Calculations on an As-on-Se substitution (AsSe) in monoclinic Hg2P2Se6 [C2/c, no. 15] (8f site at (0.13, 0.2, 0.61)) with r²SCAN+rVV10 with HSE06 band edges yield a transition level ε(3+/+) measured from the VBM of 0.31 eV, a transition level ε(3+/+) measured down from the CBM of 1.59 eV, a transition level ε(+/0) measured from the VBM of 0.48 eV, a transition level ε(+/0) measured down from the CBM of 1.42 eV, a transition level ε(0/-) measured from the VBM of 0.61 eV and a transition level ε(0/-) measured down from the CBM of 1.28 eV.
With HSE06, we obtain for the Ti-Y pair (TiHf–YHf) in orthorhombic HfO2 [Pca21, no. 29] a transition level ε(0/-) measured from the VBM of 0.72 eV, a transition level ε(0/-) measured down from the CBM of 5.36 eV, a transition level ε(-/2-) measured from the VBM of 3.97 eV, a transition level ε(-/2-) measured down from the CBM of 2.11 eV, a transition level ε(2-/3-) measured from the VBM of 5.42 eV and a transition level ε(2-/3-) measured down from the CBM of 0.66 eV.
Calculations on a Te vacancy (VTe) in monoclinic Hf2S6Te [C2/m, no. 12] with HSE06 yield a transition level ε(2+/0) measured from the VBM of 0.84 eV, a transition level ε(2+/0) measured down from the CBM of 0.91 eV, a transition level ε(0/2-) measured from the VBM of 0.97 eV, a transition level ε(0/2-) measured down from the CBM of 0.79 eV, a transition level ε(2-/4-) measured from the VBM of 1.36 eV and a transition level ε(2-/4-) measured down from the CBM of 0.40 eV.
Calculations on a F-on-Se substitution (FSe) in monoclinic Se2Si [P21/c, no. 14] (4e Wyckoff site, (x, y, z) = (0.01, 0.05, 0.75)) with DD-RSH-CAM yield a transition level ε(+/0) measured from the VBM of 1.68 eV, a transition level ε(+/0) measured down from the CBM of 2.18 eV, a transition level ε(0/-) measured from the VBM of 2.57 eV and a transition level ε(0/-) measured down from the CBM of 1.30 eV.
Calculations on the Al-Ta pair (AlZr–TaHf) in HfO4Zr [Pc, no. 7] (alloy in an ordered configuration) with PBE0 (remark: some electrons of Al_Zr–Ta_Hf(-4) may be the host's own; some electrons of Al_Zr–Ta_Hf(-5) may be the host's own; Al_Zr–Ta_Hf(-5) may not be converged) yield a transition level ε(4-/5-) measured from the VBM of 5.87 eV.
With HSE06, we obtain for an Al-on-Si substitution (AlSi) in tetragonal O7Si2Sr2Zn [P-421m, no. 113] (remark: further charges may be stable) a transition level ε(+/0) measured from the VBM of 0.61 eV, a transition level ε(+/0) measured down from the CBM of 5.20 eV, a transition level ε(0/-) measured from the VBM of 0.94 eV and a transition level ε(0/-) measured down from the CBM of 4.87 eV.
With r²SCAN+rVV10 with HSE06 band edges, we obtain for As vacancy in CdInAsS [R3m] (remark: further charges may be stable) a transition level ε(+/0) measured from the VBM of 0.63 eV, a transition level ε(+/0) measured down from the CBM of 0.29 eV, a transition level ε(0/-) measured from the VBM of 0.74 eV and a transition level ε(0/-) measured down from the CBM of 0.17 eV.
With HSE06, we obtain for a native Be interstitial (Be_i) in rhombohedral BeK4P2 [R-3m, no. 166] (remark: further charges may be stable) a transition level ε(2+/+) measured from the VBM of 1.27 eV, a transition level ε(2+/+) measured down from the CBM of 0.62 eV, a transition level ε(+/0) measured from the VBM of 1.50 eV and a transition level ε(+/0) measured down from the CBM of 0.39 eV.
Calculations on a F vacancy (VF) in tetragonal Ag2F6Ti [P42/mnm, no. 136] (4f site at (0.25, 0.25, 0)) with HSE06 yield a transition level ε(+/0) measured from the VBM of 3.17 eV, a transition level ε(+/0) measured down from the CBM of 1.05 eV, a transition level ε(0/-) measured from the VBM of 3.29 eV and a transition level ε(0/-) measured down from the CBM of 0.93 eV.
Calculations on a Te vacancy (VTe) in monoclinic Cu2MgSe3SiTe [Cm, no. 8] with HSE06 (remark: further charges may be stable) yield a transition level ε(2+/+) measured from the VBM of 0.17 eV, a transition level ε(2+/+) measured down from the CBM of 1.61 eV, a transition level ε(+/0) measured from the VBM of 0.35 eV and a transition level ε(+/0) measured down from the CBM of 1.43 eV.
With DD-RSH-CAM, we obtain for a Cl vacancy (VCl) in triclinic Cl8CsH2Sb [P-1, no. 2] (lattice site 2i, frac. coords [0.45, 0.22, 0.11]) (remark: further charges may be stable) a transition level ε(+/0) measured from the VBM of 3.78 eV, a transition level ε(+/0) measured down from the CBM of 1.71 eV, a transition level ε(0/-) measured from the VBM of 4.04 eV and a transition level ε(0/-) measured down from the CBM of 1.45 eV.
With DD-RSH-CAM, we obtain for a native N interstitial (N_i) in orthorhombic Mg3N4W [Pmn21, no. 31] (remark: further charges may be stable) a transition level ε(0/-) measured from the VBM of 3.58 eV, a transition level ε(0/-) measured down from the CBM of 1.99 eV, a transition level ε(-/3-) measured from the VBM of 4.76 eV and a transition level ε(-/3-) measured down from the CBM of 0.81 eV.
With r2SCAN, we obtain for Sc on Zr's site next to Y on Zr's site in monoclinic ZrO2 [P21/c] (remark: the host may rearrange around Sc_Zr–Y_Zr(0)) a transition level ε(0/2-) measured from the VBM of 0.52 eV.
With DD-RSH-CAM, we obtain for S vacancy in Cd4Te2SeS [I-42m] (remark: further charges may be stable) a transition level ε(2+/0) measured from the VBM of 1.20 eV and a transition level ε(2+/0) measured down from the CBM of 0.56 eV.
With r²SCAN with HSE06 band edges, we obtain for Dy substituting for Cu in anti-ReO3 tricopper nitride (remark: further charges may be stable; 4f levels left out) a transition level ε(2+/+) measured from the VBM of 0.79 eV, a transition level ε(2+/+) measured down from the CBM of 0.07 eV, a transition level ε(+/0) measured from the VBM of 0.85 eV and a transition level ε(+/0) measured down from the CBM of 0.02 eV.
Calculations on a Hf antisite on the Bi site (HfBi) in monoclinic Bi6HfO16P2 [C2, no. 5] (Wyckoff position 4c at (0.17, 0.5, 0.68)) with DD-RSH-CAM (remark: further charges may be stable) yield a transition level ε(+/0) measured from the VBM of 4.55 eV, a transition level ε(+/0) measured down from the CBM of 0.42 eV, a transition level ε(0/-) measured from the VBM of 4.66 eV and a transition level ε(0/-) measured down from the CBM of 0.31 eV.